Compound, Symmetry, Functional, Result
LiNiO2, C2/m, r²SCAN+U, volume of the unit cell 66.96 Å³; number of formula units Z 2
Al2PAs, "P-4m2, #115", PET-MAD-S 1.6 (machine-learned potential), volume of the unit cell (4 atoms) 86.81 Å³
Ta2WMoP4, P3m1, PET-OMAD-S (machine-learned potential), volume of the unit cell 118.2 Å³; number of formula units Z 1; volume per atom 14.77 Å³
Ta2CuPdAl2 intermetallic, "C2/m, #12", LDA, volume of the unit cell (12 atoms) 173.2 Å³; volume per atom 14.44 Å³
MgCuPtAl, F-43m, rVV10, volume of the unit cell 238.7 Å³; number of atoms in the cell 16
Ga7N5P2, "R3m, #160", PBEsol, volume of the unit cell (hexagonal axes) 570.7 Å³; number of formula units Z 3; volume per atom 13.59 Å³
indium gallium antimonide (In4GaSb5), "Imm2, #44", PET-OMat-S (machine-learned potential), volume of the unit cell (20 atoms) 703.6 Å³; volume per atom 35.18 Å³
Hg3AsS4Br, "P63mc, #186", revPBE+D3, volume of the unit cell (18 atoms) 434.3 Å³
Rh2CdLi3 intermetallic, "Cmmm, #65", LDA, volume of the unit cell (Z = 2) 165.3 Å³
rock-salt YS, "Fm-3m, #225", PBE, volume of the unit cell (8 atoms) 168.9 Å³
BaSrOSe, "P4/mmm, #123", SevenNet-l3i5 (machine-learned potential), volume of the unit cell 111.0 Å³; number of formula units Z 1
Y4AsSb2Se, P2/m, PET-OMat-S (machine-learned potential), volume of the unit cell (8 atoms) 216.6 Å³
As2SeSCl2, "Pm, #6", rVV10, volume of the unit cell 146.5 Å³; number of formula units Z 1
AlB2-type TiB2, "P6/mmm, #191", WC, volume of the unit cell 25.47 Å³; number of formula units Z 1
tungsten oxide (W2O5), "C2/c, #15", r2SCAN, volume of the unit cell 326.8 Å³; number of formula units Z 4
LiScAuAl intermetallic, "F-43m, #216", MS2, volume of the unit cell (16 atoms) 261.9 Å³; volume per atom 16.37 Å³
Pb3Ge3S2Se4, "P-3m1, #164", PBEsol, volume of the unit cell (Z = 1) 287.1 Å³
TaAg3 intermetallic, "Pm-3m, #221", PW91, volume of the unit cell 71.83 Å³; number of formula units Z 1
TiCoPtAl, P4mm, SevenNet-l3i5 (machine-learned potential), volume of the unit cell 55.76 Å³; number of formula units Z 1; volume per atom 13.94 Å³
BaYCuS3, Cmcm, r2SCAN, volume of the unit cell (Z = 4) 555.7 Å³
Mo3Sn intermetallic, "P4/nmm, #129", r2SCAN, volume of the unit cell 144.7 Å³; number of atoms in the cell 8; volume per atom 18.09 Å³
rock-salt NaF, "Fm-3m, #225", vdW-DF-cx, volume of the unit cell 104.6 Å³; number of formula units Z 4
nickel aluminum germanide (Ni5Al4Ge), "P4/mmm, #123", HSE06, volume of the unit cell (10 atoms) 118.4 Å³
CsPtTeO6, P312, r2SCAN, volume of the unit cell (9 atoms) 161.8 Å³
Fe4SiGe3, "Im-3m, #229", vdW-DF2, volume of the unit cell 203.3 Å³; number of formula units Z 2; volume per atom 12.71 Å³
Ti2Mo2CN, I-4m2, r2SCAN, volume of the unit cell 152.2 Å³; number of atoms in the cell 12
nickel palladium oxide (NiPdO4), "P2/m, #10", r²SCAN+rVV10, volume of the unit cell 56.46 Å³; number of atoms in the cell 6; volume per atom 9.410 Å³
TiVMoCo intermetallic, "F-43m, #216", PBEsol, volume of the unit cell 211.3 Å³; number of atoms in the cell 16
Mg2MnH7, P42nm, r2SCAN, volume of the unit cell (20 atoms) 145.4 Å³; volume per atom 7.270 Å³
L11 CoPt, R-3m, PBE, "volume of the unit cell (hexagonal axes, 6 atoms) 81.63 Å³"
titanium niobium phosphide (TiNbP2), "Imm2, #44", MACE-MPA-0 (machine-learned potential), volume of the unit cell (Z = 2) 122.2 Å³
Pd5Au intermetallic, "Cmmm, #65", PET-OMat-S (machine-learned potential), volume of the unit cell (Z = 2) 188.9 Å³